First-principles data

Na3Y2CrO6 (C2/m) / r2SCAN+U / net magnetization 0.23 T
Ir₃RhP₄S₄ (R3, no. 146) / GGA-PBEsol / mean clamped-ion dielectric constant 15.08 / direction-averaged n(0) 3.883
MgZrN₂ (R3̄m, no. 166) / HSE / κ_lat (a axis, 300 K, HSE06 BTE) 19.39 W/m·K / BTE-calculated LTC along the b axis at 300 K using HSE06 19.39 W/m·K / lattice thermal conductivity along the c axis at 300 K (BTE, HSE06) 10.94 W/m·K / MFP below which phonons contribute 50% of κ_lat at 300 K (HSE06, BTE) 35.4 nm / direction-averaged LTC in the isotopically pure limit at 300 K (phonon BTE at the HSE06 level) 17.15 W/m·K / proportion of heat-carrying phonon scattering due to 4-phonon interactions at 300 K (Peierls-Boltzmann equation, HSE06 hybrid functional) 5.9 %
HfSnPt₂Se₈ (P2/m, no. 10), under biaxial strain of +1.5% in the (001) plane / revTPSS / theoretical E_g^dir 0.647 eV
ordered CdSe₀.₅S₀.₅ (P3m1, no. 156) / HSE06+D3 / E_f -0.71 eV per atom
delafossite-type CuTaN₂, electrons / HSE06 + spin-orbit coupling / maximum power factor per unit relaxation time (PF/τ) at 300 K 29 ×10¹⁰ W/(m K² s) / maximum power factor per unit relaxation time (PF/τ) at 600 K 65 ×10¹⁰ W/(m K² s) / maximum power factor per unit relaxation time (PF/τ) at 900 K 100 ×10¹⁰ W/(m K² s)
LaY₅Al₃ (P6̄2m, no. 189) / r²SCAN / average volume of lanthanum atoms by Bader partitioning 27.9 Å³ / average volume of yttrium atoms by Bader partitioning 20.2 Å³ / average volume of aluminum atoms by Bader partitioning 38.9 Å³
LaMg2P2 (P-3m1) / r²SCAN / net magnetic moment μ 0.00 μ_B/atom
MgVPt₂ (P4/mmm, no. 123) / r2SCAN + spin-orbit coupling / orbital moment per V atom (M ∥ a) 0.025 Bohr magnetons / V orbital moment for magnetization along the b axis 0.028 Bohr magnetons
Ra₂FeTaO₆ (Fm3̄m, no. 225) / r2SCAN+U / 3d orbital population per Fe atom (occupied states) 5.6 / Fe 3d-band center vs. VBM (occupied states) -5.80 eV / 5d orbital population per Ta atom (occupied states) 2.4 / Ta 5d-band center vs. VBM (occupied states) -3.21 eV / 2p orbital population per O atom (occupied states) 5.2 / O 2p-band center vs. VBM (occupied states) -1.85 eV
SmMn₂Si₂ (I4/mmm, no. 139) / r²SCAN / bulk resistivity times mean free path along the axis where the product is largest 25.2 ×10⁻¹⁶ Ω m²
Cu₂MgSiS₄ (I4̄2m, no. 121) / AK13 (remark: doubtful) / CBM effective mass 1.15 m_0
Na₃CrNp₂N₆ (C2/m, no. 12) / HSE / theoretical band gap 1.53 eV
Cs₂Au₃Si₄O₈ (P6/mmm, no. 191) / r²SCAN / volumetric mass density 5.19 g/cm3 / energy relative to the most stable decomposition products 74 meV atom⁻¹ / cohesive energy per atom 5.33 eV per atom / DOS at the Fermi level 0.12 per eV per atom
ordered PbSe₀.₃₇₅Te₀.₆₂₅ (P2/m, no. 10) / GGA-PBEsol / onset energy of strong light absorption (abs. coeff. 10/μm) 1.149 eV / R at 589 nm 68.44 % / 589 nm refractive index 5.661 / imaginary refractive index (589 nm) 5.232 / 193 nm refractive index 1.350 / imaginary refractive index (193 nm) 1.607
Na₃Y₃PuSe₈ (R3̄m, no. 166) / r2SCAN+rVV10 / E_hull 39 meV atom⁻¹ / cohesive energy per atom 4.67 eV per atom / volumetric mass density 5.01 g/cm3 / DFT+SOC formation energy -1.893 eV per atom